Computed values

With HSE06 + SOC, we obtain for electrons in Ca2AuN [Cmcm] a thermopower S with 1e+21 carriers/cm³ at 900 K of -57 μV/K. With r2SCAN meta-GGA, we obtain for Cs2 In2 O16 Te6 [P-1] a VB1–VB2 splitting of 0.00 eV. Calculations on K2 Np2 Pa1 S6 [C2/m] with r2SCAN+rVV10 yield a formation energy relative to the convex hull of 34 meV per atom, an energy of cohesion of 5.28 eV per atom, a mass density of 5.05 g/cm³ and a DFT+SOC formation energy of -1.887 eV per atom. Calculations on Au2 Bi3 [P6₃/mmc] with r2SCAN meta-GGA yield an atomic volume of 27.5 Å³ per atom. Calculations on Al3 Sc2 W1 [P6₃/mmc] with r2SCAN meta-GGA yield an absorption cross section per unit volume of a small sphere in water from 400 to 700 nm of 13 μm²/μm³ and an absorption cross section per unit volume of a small sphere in water from 700 to 1350 nm of 5.1 μm²/μm³. Calculations on C1 Ga1 Ta2 [R-3m] with HSE03+SOC yield a calculated E_gap of 0.00 eV. Calculations on HfSiAlOxNy glass (Hf:Si:Al = 40:34:26, O:N = 50:50) with r2SCAN+rVV10 (remark: a learned potential made the glass) yield a ρ of 6.178 g/cm³, an E-modulus of 166 GPa, an average number of nearest neighbors per cation of 4.86, an average bond length of 1.955 Å and a formation energy per atom of -2.31 eV per atom. Calculations on Br8 Ge2 Mn1 Sn1 [P-1] with r2SCAN+U+rVV10 yield an antiferromagnetic transition temperature of 3.8 K, a mean-field transition temperature TMF of 6.3 K, a Curie–Weiss temperature of -7.8 K and a magnon bandwidth of 0.73 meV.